In15Ge16TcTe48 in C2 by r2SCAN+rVV10 -> unit-cell volume 5070 Å³, number of atoms in the cell 160